When Mn replacing Mg in triclinic MgMoO4·H2O (P-1, no. 2) (in the growth that favours it most) is calculated with r2SCAN with HSE06 band edges, the defect formation energy with EF halfway between the VBM and CBM is 0.05 eV. We ran r2SCAN with HSE06 band edges on Sm replacing Mg in monoclinic MgO4Te (P2/c, no. 13) (in equilibrium with the phases into which the crystal would decompose) (remark: further charges may be stable) and found that its defect formation energy with EF halfway between the VBM and CBM is 0.94 eV. When Sm on Zn's site in ZnTa2O6 (Pbcn) (in the growth that favours it most) is calculated with r2SCAN with HSE06 band edges (remark: further charges may be stable), the defect formation energy with EF halfway between the VBM and CBM is -0.20 eV. We ran r2SCAN with HSE06 band edges on Ca replacing Ag in rhombohedral silver nitrate (R3c, no. 161) (in equilibrium with the phases into which the crystal would decompose) (remark: further charges may be stable) and found that its defect formation energy with EF halfway between the VBM and CBM is 1.06 eV. When Mg on the Zn site in tetragonal ordered Mg0.5Zn0.5S (P-4m2, no. 115) (in the growth that favours it most) is calculated with r2SCAN with HSE06 band edges, the defect formation energy with EF halfway between the VBM and CBM is 0.00 eV. When F vacancy in BaMgF4 (Cmc21) (site 4a at 0 0.48 0.35, in the growth that favours it most) is calculated with r2SCAN with HSE06 band edges, the defect formation energy with EF halfway between the VBM and CBM is -1.86 eV. When Ho replacing Th in monoclinic Rb2SrThS4 (rubidium strontium thorium sulfide) (P2/m, no. 10) (in the growth that favours it most) is calculated with r2SCAN+rVV10 with HSE06 band edges, the defect formation energy with EF halfway between the VBM and CBM is 0.25 eV. We ran r2SCAN with HSE06 band edges on Si replacing As in sperrylite (platinum diarsenide) (in the growth that favours it most) and found that its defect formation energy with EF halfway between the VBM and CBM is 0.20 eV. When S on the Cd site in tetragonal ordered CdTe0.2S0.8 (I-4m2, no. 119) (site 4e at 0 0 0.19, in the growth that favours it most) is calculated with r2SCAN+rVV10 with HSE06 band edges, the defect formation energy with EF halfway between the VBM and CBM is 2.10 eV. When Li replacing Ca in perovskite calcium zirconium sulfide (in the growth that favours it most) is calculated with r2SCAN with HSE06 band edges, the defect formation energy with EF halfway between the VBM and CBM is 0.80 eV. We ran r2SCAN+rVV10 with HSE06 band edges on Sb on Al's site in Al2SbAs (P-4m2) (in the growth that favours it most) and found that its defect formation energy with EF halfway between the VBM and CBM is 1.62 eV. We ran r2SCAN+rVV10 with HSE06 band edges on C replacing P in monoclinic germanium phosphide (site 4i at 0.34 0 0.32, in the growth that favours it most) and found that its defect formation energy with EF halfway between the VBM and CBM is 2.18 eV. When F replacing S in monoclinic KPS4Sn (P21/c, no. 14) (site 4e at 0.39 0.75 0.85, in the growth that favours it most) is calculated with r2SCAN with HSE06 band edges, the defect formation energy with EF halfway between the VBM and CBM is 0.78 eV. When a vacant N site in tetragonal H6LiN3Na2 (P42/m, no. 84) (site 8k at 0.2 0.72 0.34, in equilibrium with the phases into which the crystal would decompose) is calculated with r2SCAN with HSE06 band edges (remark: further charges may be stable), the defect formation energy with EF halfway between the VBM and CBM is 0.08 eV. We ran r2SCAN with HSE06 band edges on B replacing Si in orthorhombic inverse perovskite Ca3OSi (Pnma, no. 62) (in the growth that favours it most) and found that its defect formation energy with EF halfway between the VBM and CBM is 2.06 eV. When La on Pd's site in La2ZnPdO6 (P21/c) (in equilibrium with the phases into which the crystal would decompose) is calculated with r2SCAN with HSE06 band edges, the defect formation energy with EF halfway between the VBM and CBM is 3.41 eV. When S replacing O in monoclinic O9P2Te2 (Cc, no. 9) (site 4a at 0.48 0.11 0.39, in the growth that favours it most) is calculated with r2SCAN with HSE06 band edges (remark: further charges may be stable), the defect formation energy with EF halfway between the VBM and CBM is 0.92 eV. We ran r2SCAN with HSE06 band edges on Sr replacing Ag in monoclinic Ag4P2S7 (C2/c, no. 15) (site 8f at 0.04 0.22 0.05, in the growth that favours it most) and found that its defect formation energy with EF halfway between the VBM and CBM is 1.66 eV. When Cd vacancy in Cd2Sn2AsP3 (C2) (in the growth that favours it most) is calculated with r2SCAN+rVV10 with HSE06 band edges (remark: further charges may be stable), the defect formation energy with EF halfway between the VBM and CBM is 2.11 eV. We ran r2SCAN with HSE06 band edges on a vacant Sr site in monoclinic strontium metavanadate (C2/m, no. 12) (in the growth that favours it most) (remark: The perfect crystal gains by a distortion that a defect or a carrier set off in another calculation, so it is probably unstable at 0 K, and these numbers are for the undistorted form) and found that its defect formation energy with EF halfway between the VBM and CBM is 1.42 eV. When Zn on the Cu site in triclinic CuZn3InS5 (copper zinc indium sulfide) (P1, no. 1) (site 1a at 0.5 0.87 0.4, in the growth that favours it most) is calculated with r2SCAN with HSE06 band edges (remark: further charges may be stable), the defect formation energy with EF halfway between the VBM and CBM is 0.07 eV. When Cl on O's site in C14H8Cu2N6O (C2/c) (in equilibrium with the phases into which the crystal would decompose) is calculated with r2SCAN+rVV10 with HSE06 band edges, the defect formation energy with EF halfway between the VBM and CBM is 4.03 eV. We ran r2SCAN+rVV10 with HSE06 band edges on Co replacing Ca in orthorhombic Ca2Se4Si (Pnma, no. 62) (site 4a at 0 0 0, in the growth that favours it most) and found that its defect formation energy with EF halfway between the VBM and CBM is 0.61 eV. When Mg on Y's site in YScSe3 (C2/m) (in the growth that favours it most) is calculated with r2SCAN+rVV10 with HSE06 band edges (remark: further charges may be stable), the defect formation energy with EF halfway between the VBM and CBM is 0.35 eV. When Te vacancy in Al2Te5 (C2/m) (site 4i at 0.41 0 0.12, in the growth that favours it most) is calculated with r2SCAN+rVV10 with HSE06 band edges (remark: further charges may be stable), the defect formation energy with EF halfway between the VBM and CBM is 1.20 eV. When Li in an interstitial position in coesite (silica) (in the growth that favours it most) is calculated with r2SCAN with HSE06 band edges (remark: further charges may be stable), the defect formation energy with EF halfway between the VBM and CBM is 0.32 eV. We ran r2SCAN with HSE06 band edges on Li replacing Sr in orthorhombic Ba2SrO3 (barium strontium oxide) (Immm, no. 71) (in the growth that favours it most) and found that its defect formation energy with EF halfway between the VBM and CBM is 0.47 eV. When O replacing F in orthorhombic cesium tetrafluoroborate (Pnma, no. 62) (site 4c at 0.12 0.25 0.56, in the growth that favours it most) is calculated with r2SCAN with HSE06 band edges, the defect formation energy with EF halfway between the VBM and CBM is 1.84 eV. When Ag vacancy in Ag2GaBO4 (I-4) (site 2c at 0 0.5 0.25, in equilibrium with the phases into which the crystal would decompose) is calculated with r2SCAN with HSE06 band edges, the defect formation energy with EF halfway between the VBM and CBM is 0.47 eV. When H in an interstitial position in tetragonal CaMg3N4Si (I41/a, no. 88) (in the growth that favours it most) is calculated with r2SCAN with HSE06 band edges, the defect formation energy with EF halfway between the VBM and CBM is 0.96 eV. We ran r2SCAN with HSE06 band edges on the S self-interstitial in tetragonal AcFS (P4/nmm, no. 129) (in the growth that favours it most) (remark: further charges may be stable) and found that its defect formation energy with EF halfway between the VBM and CBM is 2.28 eV. We ran r2SCAN with HSE06 band edges on Li replacing Sr in α-strontium metasilicate (site 8f at 0.09 0.24 0.5, in the growth that favours it most) (remark: further charges may be stable) and found that its defect formation energy with EF halfway between the VBM and CBM is 0.91 eV.